Computed values

According to r²SCAN, Ra3Mo2O9 (R-3c) has a shear modulus of 28 GPa and a Young's modulus of 74 GPa.

At the r²SCAN level, CaPt7Sb2P2 (I4/mmm) shows a shear modulus of 50.3 GPa, a Young's modulus of 135 GPa, a Poisson ratio of 0.34, a density of 12.5 g/cm³, a hydrostatic bulk modulus of 143 GPa and a universal anisotropy index of 1.1.

According to r²SCAN+rVV10, Sn4Se5S (C2/m) has a shear modulus of 18.5 GPa, a Young's modulus of 47.2 GPa, a Poisson ratio of 0.28, a density of 5.62 g/cm³, a hydrostatic bulk modulus of 29.4 GPa and a universal anisotropy index of 1.8.

At the r²SCAN level, CuZn3Ga (Cmcm) shows a shear modulus of 45.0 GPa, a Young's modulus of 116 GPa, a Poisson ratio of 0.29, a density of 7.64 g/cm³, a hydrostatic bulk modulus of 86.7 GPa and a universal anisotropy index of 1.0.